Simulation summary

r2SCAN meta-GGA predicts that BiYO$_4$ (#13) has a conventional cell volume of 158.0 Å³ and a number of atoms in the cell of 12.